Q: What does PET-OMat-S (machine-learned potential) give for tetragonal WMn2Pt (#123) (remark: without LO-TO splitting)?
A: The highest optical phonon frequency at Γ is 238 cm^-1.

Task: estimate the r2SCAN+rVV10 result for β-Ag2HgI4.
Answer: elastic stiffness constant C11 24.5 GPa, elastic stiffness constant C12 19.1 GPa, elastic stiffness constant C13 17.3 GPa, elastic stiffness constant C33 22.5 GPa, elastic stiffness constant C44 7.7 GPa and elastic stiffness constant C66 9.2 GPa

Q: What does r2SCAN+rVV10 give for Fm-3m BaO(100) on P-62m SrP(10-10)?
A: The interfacial work of separation is 0.755 J/m2, the shortest distance across the interface is 2.54 angstrom and the interfacial dipole is -1.38 eV.

Task: estimate the r²SCAN result for TiP (P63/mmc).
Answer: ε2^inter(3 eV) 13 and ε2^inter(5 eV) 12

Q: What does LDA give for tetragonal KBiF4 (#123)?
A: The B0 is 73 GPa.

Q: What does r2SCAN+rVV10 give for triclinic C24H32Cl4N8O2Pt (#2)?
A: The electron occupation of the 2p subshell per nitrogen atom is 3.5, the mean energy of the filled nitrogen 2p states measured from the valence band edge is -4.90 eV, the electron occupation of the 1s subshell per hydrogen atom is 0.6, the mean energy of the filled hydrogen 1s states measured from the valence band edge is -5.44 eV, the electron occupation of the 5d subshell per platinum atom is 7.9 and the mean energy of the filled platinum 5d states measured from the valence band edge is -3.94 eV.

Q: What does r²SCAN give for orthorhombic Sc7Ta2Al7 (#42)?
A: The volume per atom is 19.1 A^3/atom.

Task: estimate the r2SCAN + SOC result for rhombohedral ordered ZnSe0.8S0.2 (#160).
Answer: intrinsic carrier concentration at 900 K 3.3e+14 per cm³

Task: estimate the r2SCANh result for monoclinic Na2SnOsO6 (#14).
Answer: volume per atom 11.2 A^3/atom

Q: What does r²SCAN give for W5Mo3 (P4/mmm)?
A: The mean atoms-in-molecules (AIM) basin volume for W is 16.3 Å3 and the mean atoms-in-molecules (AIM) basin volume for Mo is 15.0 Å3.

Task: estimate the r2SCAN+DMFT at 600 K with a fixed double counting result for monoclinic ZrTiC (#12).
Answer: share of the density of states projected onto magnetic ions at the poorer gap edge in dynamical mean-field theory (0 if there is no gap or a wide band sets it) 0.00 %

Task: estimate the DD-RSH-CAM result for interstitial O in beta-Mg2P2O7 (C2/m).
Answer: charge-state transition level (2+/+) referenced to the VBM 1.91 eV, charge-state transition level (2+/+) under the CBM 8.21 eV, charge-state transition level (+/0) referenced to the VBM 2.73 eV, charge-state transition level (+/0) under the CBM 7.38 eV, charge-state transition level (0/2-) referenced to the VBM 4.64 eV and charge-state transition level (0/2-) under the CBM 5.48 eV

Task: estimate the r²SCAN result for ordered Hf0.5Zr0.5O2(111) (#125) (outermost layer O, subsurface 2 O).
Answer: γ_surf 1.22 J/m2

Task: estimate the r2SCAN+U result for tetragonal Rb2TlVOF5 (#107).
Answer: volume per atom 18.4 A^3/atom

Q: What does r²SCAN give for cubic CuZnSb (#216)?
A: The real relative permittivity (n² − k²) at 633 nm is 19 and the dielectric loss factor ε″ at 633 nm wavelength is 22.

Q: What does rev-vdW-DF2 give for triclinic Mo2O2ICl7 (#1) (0.5 GPa)?
A: The effective mass of electrons is 1.23 m0.

Task: estimate the r2SCAN+rVV10 result for α-Mg3Sb2(10-11) with a hexagonal AuSn(10-11) overlayer.
Answer: shortest distance across the interface 2.65 angstrom

Task: estimate the r2SCAN+U result for orthorhombic K2NaTiF6 (#71).
Answer: volume per atom 14.6 A^3/atom

Q: What does GGA-PBEsol give for W2Ru5Pt (Amm2)?
A: The lowest optical phonon frequency at Γ (imaginary shown as negative) is 104.2 cm^-1.

Q: What does r²SCAN give for tetragonal MnPd3 (#139)?
A: The B0 is 160 GPa.

Task: estimate the HSE06 + SOC result for the interface of ZnSeTe (Te content 12.5%) with AlPSb (Sb content 12.5%) on a (110) Ge substrate.
Answer: valence band lineup (ZnSe0.875Te0.125 measured from AlP0.875Sb0.125) -0.268 eV, computed Eg(ZnSe0.875Te0.125) 2.082 eV and computed Eg(AlP0.875Sb0.125) 1.684 eV

Task: estimate the r²SCAN result for monoclinic Sc6Bi2SbTe3 (#12) (under biaxial strain of -4.5% in the (001) plane).
Answer: maximum distance from Bi to its first-shell neighbors 2.924 angstrom and strain perpendicular to the (001) plane 4.707 %

Q: What does r2SCAN + SOC give for hole-type charge carriers in monoclinic Ca2WO5 (#5)?
A: The 300 K Seebeck coefficient when doped to 1e+18 carriers per cubic centimeter is 686 μV/K, the 300 K Seebeck coefficient when doped to 1e+19 carriers per cubic centimeter is 488 μV/K, the 300 K Seebeck coefficient when doped to 1e+20 carriers per cubic centimeter is 294 μV/K and the 300 K Seebeck coefficient when doped to 1e+21 carriers per cubic centimeter is 125 μV/K.

Q: What does HSE give for tetragonal La3FeSn (#99)?
A: The computed E_gap is 0.00 eV.

Task: estimate the r2SCAN+rVV10 result for monoclinic KCrSnSe4 (#6).
Answer: electron effective mass along [100] 0.33 m0, electron effective mass along b 0.52 m0 and conduction-band effective mass normal to the (001) plane 3.1 m0

Q: What does r²SCAN give for tetragonal CaTlN (#129)?
A: The B0 is 64 GPa.

Q: What does r²SCAN give for trigonal MnAl2Pd9 (#164)?
A: The computed E_gap is 0.00 eV.

Q: What does r2SCAN+rVV10 give for cubic CuZr4Te8 (#216)?
A: The real relative permittivity (n² − k²) at 633 nm is 0.88 and the dielectric loss factor ε″ at 633 nm wavelength is 9.1.

Q: What does r²SCAN give for monoclinic Y3PdGa3 (#12)?
A: The Y 4d contribution to N(EF) in states per eV per Y atom is 0.66, the Pd 4d contribution to N(EF) in states per eV per Pd atom is 0.19, the Ga 4s contribution to N(EF) in states per eV per Ga atom is 0.015 and the Ga 4p contribution to N(EF) in states per eV per Ga atom is 0.34.

Q: What does r2SCAN+rVV10 give for InGaAlSb3 (Imm2)?
A: The bulk-to-shear modulus ratio is 1.83, the longitudinal elastic wave velocity (vl) is 4.19 km s⁻¹, the transverse sound velocity is 2.35 km s⁻¹, the Debye velocity is 2.62 km s⁻¹, the Debye temperature TD is 249 K and the minimum phonon thermal conductivity is 0.51 W/(m·K).

Task: estimate the r²SCAN result for cubic YCo4Ga (#216) (uniaxially strained by -1% along [001]).
Answer: lowest optical phonon frequency at Γ (imaginary shown as negative) 103.0 cm^-1

Q: What does LDA give for B1 ZrN (uniaxially strained by +2.4% along [001])?
A: The (ρλ)_ab is 6.477 10⁻¹⁶ Ω m², the bulk resistivity × MFP, c direction is 6.827 10⁻¹⁶ Ω m², the strain energy is 10.83 meV/atom and the tension-positive uniaxial stress is 12.07 GPa.